Zr2Ti2Cr3N7 (space group R3m); DFT (PBEsol); unit cell volume (hexagonal axes, Z = 3) 404.8 Å³; volume per atom 9.638 Å³
Cu2CoSiO5 (space group P21); r2SCAN+U; volume of the conventional unit cell (36 atoms) 397.1 Å³